Calculated properties

Calculations on Mg6HfS8 [Fm-3m] with r²SCAN yield a high-frequency dielectric constant of 5.21, a lattice contribution to the permittivity ε_latt of 9.88, an optical refractive index of 2.28, a double refraction of 0.000, an optical reflectivity at photon energies below Eg of 0.153 and an αel of 39.5 Å³ per formula unit.
With r²SCAN, we obtain for CsRuInH6 [P312, #149] an E(VB) − E(VB−1) of 0.13 eV.
With r2SCAN+U, we obtain for BaYCuCoO5 [P4/nmm] a Vzz(Ba) of 6.60 ×10²¹ V/m², a (Vxx − Vyy)/Vzz at the Ba site of 0.00, a Ba quadrupolar coupling constant CQ (absolute value) of 37.7 MHz, a highest Ba NQR frequency of 18.8 MHz, a Vzz(Y) of -1.49 ×10²¹ V/m² and a (Vxx − Vyy)/Vzz at the Y site of 0.00.
With r2SCAN and r2SCAN+rVV10, we obtain for Cu2CrS4 [I-42m, #121] a maximum Pockels coefficient r_max of 5.80 pm/V, a maximum electro-optic figure of merit n³r of 149 pm/V and a maximum electro-optic figure of merit n³r/ε (ε along the field) of 17.3 pm/V.
With HSE06, we obtain for Ba5V3O12F [P6_3/m, #176] a calculated bandgap energy of 5.7 eV.
Calculations on Li2SrCaCl6 [R3, #146] with r2SCAN+rVV10 yield a valence-band hole effective mass within the ab plane of 9.0 m0 and a m*h,∥c of 1.7 m0.
With r²SCAN, we obtain for LaRhIn [P-62m, #189] (remark: without LO-TO splitting) a highest-frequency Γ mode without LO–TO splitting of 169 cm⁻¹.
With r²SCAN, we obtain for Gd3Co3Ga [Cmcm, #63] a DOS at EF of 0.67 per eV per atom.
With r²SCAN, we obtain for HeBa3C6 [R-3m, #166] a density of 4.77 g cm⁻³, a cohesive energy of the solid of 4.81 eV atom⁻¹ and a D(EF) of 0.297 per eV per atom.
Calculations on Sc4Mg3Zr [P4/mmm, #123] with r²SCAN yield a Vzz(Zr) of 2.99 ×10²¹ V/m², a (Vxx − Vyy)/Vzz at the Zr site of 0.00, a Zr quadrupolar coupling constant CQ (absolute value) of 12.7 MHz and a highest Zr NQR frequency of 3.82 MHz.
Calculations on CrNi2Pt8 [C2/m] with r²SCAN yield an electronic density of states N(EF) with SO coupling of 0.93 per eV per atom and a SOC-corrected cohesive energy of 5.04 eV atom⁻¹.
Calculations on Sr2PdH6 [I4/mmm, #139] with r²SCAN yield a Vzz(Sr) of -0.35 ×10²¹ V/m², a (Vxx − Vyy)/Vzz at the Sr site of 0.00, a Sr quadrupolar coupling constant CQ (absolute value) of 2.56 MHz, a highest Sr NQR frequency of 0.427 MHz, a Vzz(Pd) of -9.84 ×10²¹ V/m² and a (Vxx − Vyy)/Vzz at the Pd site of 0.00.
Calculations on CrB11S12O54 [P1, #1] with r2SCAN+rVV10 yield an elastic shear modulus of 37 GPa and a tensile modulus of 85 GPa.
Experiment gives CoF3 (phase not stated) a density of 3.88 g/cm³ (hexagonal crystals). With r2SCAN+U+rVV10, we obtain for CoF3 [C2/m] an energy above hull (E_hull) of 91 meV atom⁻¹ and a density of 3.79 g cm⁻³.
With HSE06, we obtain for RbNa(NH2)2 [Pnma, #62] a calculated Eg^dir of 3.55 eV and a calculated fundamental gap including spin–orbit effects of 3.55 eV.
Calculations on YBiO4 [P2/c] with HSE06 yield a calculated bandgap energy of 2.2 eV.